crystal; symmetry; system; theory; remark; result; experiment
Y2Co2Pd; I4/mmm; -; r²SCAN; -; "theoretical density 6.94 g/cm3; energy relative to competing phases 243 meV atom⁻¹; cohesive energy 4.56 eV atom⁻¹; Fermi-level density of states 0.67 per eV per atom"; -
LuGaO3; No. 185; -; r2SCAN+rVV10; -; "theoretical density 8.31 g/cm3; energy relative to competing phases 13 meV atom⁻¹; cohesive energy 6.29 eV atom⁻¹"; LuGaO3 (phase not stated): density = 8.8 g/cm³
Na7TaO6; R3; -; r²SCAN; -; "theoretical density 4.02 g/cm3; energy relative to competing phases 75 meV atom⁻¹; cohesive energy 4.27 eV atom⁻¹"; -
a-In2O3-GeO2-SnO2 (molar ratio 39.9:35:25.2); -; -; r2SCAN+rVV10; a learned potential made the glass; "density (d) 6.233 g/cm3; elastic modulus 105 GPa; average cation coordination number 5.48; mean bond distance 2.070 Å; formation energy per atom -1.78 eV atom⁻¹"; -
Sr2Pt4Sn3Bi; P-4m2; -; r²SCAN; -; theoretical density 10.6 g/cm3; -
SrZrF6; No. 148; -; GGA-PBEsol; -; "theoretical density 2.825 g/cm3; mean NN distance 2.062 Å; unit-cell parameter a 6.242 Å; c 15.30 Å; Zr-site bond length averaged over the 6 nearest neighbours 2.013 Å"; -
a-Ta2O5-Ga2O3 (molar ratio 79:21); -; -; r2SCAN+rVV10; a learned potential made the glass; mass per unit volume 7.13 g/cm3; -
MgTi3O6; No. 146; spin-restricted; r²SCAN; -; "theoretical density 4.28 g/cm3; cohesive energy 6.45 eV atom⁻¹; Fermi-level density of states 0.543 per eV per atom"; -